Simulation summary

r2SCAN+rVV10 gives a-In–Hf–Sn–W–O (16.6 at.% In, 9.5 at.% Hf, 6.7 at.% Sn, 2.5 at.% W and 64.7 at.% O) (remark: a learned potential made the glass; this method failed its lab check; its conductivities tend to be low) an Allen–Feldman (AF) thermal conductivity at T = 300 K of 0.761 W/(m K) and a thermal diffusivity coefficient at 300 K of 0.312 mm²/s.
r2SCAN+rVV10 predicts that a-InAsSe (atomic ratio In:As:Se = 5:32:63) (remark: a learned potential made the glass; this method failed its lab check; its conductivities tend to be low) has an Allen–Feldman (AF) thermal conductivity at T = 300 K of 0.152 W/(m K) and a thermal diffusivity coefficient at 300 K of 0.112 mm²/s.